{"compound": "SrPtPdGa2", "space_group": "I-4m2", "method": "HSE06", "calculated band gap [eV]": 0.00}